{"formula": "ZrMo6S8", "sg": "P1", "xc": "r2SCAN", "formation energy [eV/atom]": -1.0}
{"formula": "LaRh₂GeSb", "sg": "P4/nmm", "xc": "r2SCAN", "formation energy [eV/atom]": -1.0}
{"formula": "SrCuMnTe3", "sg": "P21/m", "xc": "r2SCAN+rVV10", "site moments (Cu) [μB]": -0.03, "site moments (Mn) [μB]": 4.21}
{"formula": "calcium palladium indium oxide (Ca₂PdInO₆)", "sg": "P2₁/c", "xc": "r2SCAN", "quadrupole coupling size (In) [MHz]": 56.5, "highest NQR line (In) [MHz]": 9.21}